[r2SCAN+rVV10] 1T-Nb₂CS₂: mean imaginary dielectric constant ε₂ due to interband transitions at wavelengths of 800 to 2500 nm = 15
[r2SCAN+rVV10] Cu₂WS₄ in P4̄2m: 3d orbital population per Cu atom (occupied states) = 9.6, Cu 3d-band center vs. VBM (occupied states) = -2.48 eV, 5d orbital population per W atom (occupied states) = 4.8, 3p orbital population per S atom (occupied states) = 4.5, S 3p-band center vs. VBM (occupied states) = -3.35 eV
[PBEsol + spin-orbit coupling] ScTe₂ in Immm: Drude plasma frequency = 3.7 eV, r.m.s. band velocity at the Fermi level = 0.62 ×10⁶ m/s, spin-summed density of states at the Fermi energy = 0.35 per eV per atom, electron–phonon coupling constant λ = 0.41, λtr = 0.41, phonon energy at which the cumulative transport electron-phonon coupling reaches half its total = 12 meV
[DD-RSH-CAM] alpha-PbO, O vacancy (remark: further charges may be stable): (0/2+) level relative to the valence band maximum = 1.70 eV, (0/2+) level's depth below the conduction band minimum = 0.67 eV
[r²SCAN] BaY2PdO5 in P4/mbm: avg. on-site spring constant k of Ba = 94 N/m, avg. on-site spring constant k of Y = 212 N/m, avg. on-site spring constant k of Pd = 403 N/m, avg. on-site spring constant k of O = 167 N/m
[r²SCAN] CuAu₂BiIn in P3m1: DOS within ~0.2 eV of EF = 0.329 states/eV per atom, elastic constant C11 = 101.3 GPa, elastic constant C12 = 82.90 GPa, elastic constant C13 = 68.94 GPa, elastic constant C33 = 90.26 GPa, elastic constant C44 = -3.25 GPa
[AM05] Ti₆Ge₂Si in P6̄2m: DOS within ~0.2 eV of EF = 0.568 states/eV per atom
[r²SCAN] HfNbAu in P4/nmm: N(EF) = 0.76 per eV per atom
[r2SCAN+rVV10 shifted to the HSE06 gap] Ba₂HfSeS₃ in Immm: long-wavelength refractive index = 2.52, optical dielectric constant = 6.37, optical constant n at 589 nm = 2.74, zero-frequency electronic birefringence Δn(0) = 0.073, refractive-index anisotropy at 589 nm = 0.093, photon energy hν at the 1 per micron onset of direct absorption = 1.71 eV
[r2SCAN with HSE06 band edges] ZnO, Mg at the Zn position, growth conditions giving the lowest defect formation energy: energy of formation for net charge 0 with the electron chemical potential at the VBM = 0.10 eV
[PBEsol] Ta₁₆Cu₂Au₂AlGa₃ in I422, at 4.5 GPa: calculated bandgap = 0.00 eV
[r²SCAN] WO₃ in P2₁2₁2₁: dimensionless Fröhlich coupling strength for electrons = 1.94, polaron binding energy for electrons = 165 meV, polaron mass for electrons = 1.2 m₀, average ħω_LO = 84 meV
[r2SCAN+rVV10] C₅H₅Cl₂CuNO in P2₁/c: net magnetization = 0.00 μB/atom
[PBEsol] PbAgBi in P63mc (remark: without LO-TO splitting): highest phonon wavenumber at q = 0 (without LO–TO splitting) = 112 cm-1
[r²SCAN] Pt₂Cu₅Ni in I4/mmm, -2% (100) biaxial strain: frequency of the lowest Γ-point optical mode (negative values denote imaginary frequencies) = 63.97 cm-1
[r²SCAN] RhAu3Zn4 in P4/mmm: average volume per atom = 15.0 Å3/atom